Calculated properties

compound, space group, case, functional, remark, result
MnScIrO₆, P-31c, -, r²SCAN+U, -, heat capacity Cv at 50 K 16.2 J/(mol K); heat capacity Cv at 100 K 56.7 J/(mol K); heat capacity Cv at 200 K 130.5 J/(mol K); heat capacity Cv at 298 K 170.1 J/(mol K); heat capacity Cv at 600 K 208.8 J/(mol K); heat capacity Cv at 1000 K 218.7 J/(mol K)
(10-11)-oriented ZrFe₆Ge₆ surface, P6/mmm, d_slab = 3.8 Å, PBEsol+DMFT, not the ground state, Sommerfeld coefficient γ 210.5 mJ/(mol K²)